Computed values

At the HSE12s level, SnCo₂Sc (space group Fm3̄m) (remark: other calculations of this phase find no net moment) shows a total magnetic moment of 3.10 μB per formula unit.

According to PBEsol+U, pyrochlore V₂Lu₂O₇ has a magnetic moment per formula unit of 2.00 μB.

At the r2SCAN level, GaNi₂Si₂ (space group I4/mmm) shows a total spin moment of 0.00 μB per formula unit.

According to r2SCAN+U, AlCoCa₂O₅ (space group P2₁/c) has a total magnetic moment of 0.00 μB per formula unit.

According to r2SCAN, Ti₄N (space group C2/m) has a total spin moment of 0.00 μB per formula unit.

At the r2SCAN level, TiPbO₄ (space group P2/c) shows a total magnetic moment per formula unit of 0.00 μ_B.

At the HSE06 level, AlPd₃PtNi₃ (space group C2/c) (remark: doubtful; another spin order may be lower) shows a magnetic moment of 3.21 μB per formula unit.

At the PBEsol level, ilmenite MnCoO₃ (remark: not the ground state) shows a total magnetic moment of 5.87 μB per formula unit.

At the r2SCAN level, InCdAu₅PdNi (space group P1) shows a total spin moment of 0.00 μB per formula unit.

According to r2SCAN+rVV10, CdHg₃Se₄ (space group I4̄2m) has a total magnetic moment of 0.00 μB/formula unit.

According to r2SCAN, HfCu₂Sr₂S₅ (space group C2/m) has a magnetic moment per formula unit of 0.00 μB.

According to r2SCAN, MnTe₂ (space group Pnnm) has a magnetic moment of 0.00 μB per formula unit.

According to r2SCAN, Co8B3C (space group P422) (remark: another spin order may be lower) has a magnetic moment of 10.55 μB/formula unit.

According to r2SCAN, Zr₃Si₂C₂ (space group P6₃/mmc) has a total magnetic moment per formula unit of 0.00 μ_B.

At the r2SCAN level, TlCr₂O₅ (space group Pmn2₁) shows a net moment of 0.00 μB/formula unit.

According to r2SCAN, Ni₂NbTi (space group Pm) has a magnetic moment of 0.00 μB per formula unit.

At the r2SCAN level, LuMg2Cr3S8 (space group R-3m) shows a total magnetic moment of 0.00 μB per formula unit.

At the r2SCAN+rVV10 level, MnZn₂RbCsTe₄ (space group Ima2) shows a magnetic moment of 0.00 μB/formula unit.

According to r2SCAN+U, MnNiLa₂O₆ (space group Fm3̄m) has a net moment of 5.0 μB/formula unit.

At the r2SCAN+D4 level, Sc₂BiTe₃ (space group P3̄m1) shows a total magnetic moment per formula unit of 0.00 μB.

At the r2SCAN level, GaCo₃Zr₃Si₂ (space group P6̄2m) shows a net moment of 0.00 μB/formula unit.

At the r2SCAN level, In₃PdBa₂ (space group Cm) shows a net moment of 0.00 μB/formula unit.

At the r2SCAN level, Pd₂MnTi (space group I4/mmm) shows a magnetic moment of 0.00 μB per formula unit.

At the r2SCAN level, Ga₄Zn₂Au₃Co₃ (space group P4/mmm) shows a net magnetic moment of 0.00 μB/formula unit.

At the r2SCAN+rVV10 level, Ta₃Hf (space group Fm3̄m) shows a total magnetic moment per formula unit of 0.00 μB.

According to r2SCAN, Nb₇SeS (space group C2/m) has a net moment of 0.00 μB/formula unit.

At the r2SCAN level, Er3Pd4Al4 (space group Immm) (remark: 4f moments left out) shows a magnetic moment per formula unit of 0.00 μB.

At the r2SCAN level, Eu₃BN₃ (space group P4/mmm) shows a magnetic moment of 21.0 μB per formula unit.

At the r2SCAN+rVV10 level, In₃KCl₄ (space group P2₁/m) shows a magnetic moment of 0.00 μB per formula unit.

At the r2SCAN level, SnNi₉ (space group P4/m) shows a total magnetic moment per formula unit of 5.0 μ_B.

According to r2SCAN, Hf2Mn3Co (space group P63/mmc) (remark: the magnetic order is undecided) has a total magnetic moment of 8.23 μB per formula unit.

According to HSE06+D3, Cs₂SeS₄ (space group C2) has a magnetic moment of 0.00 μB/formula unit.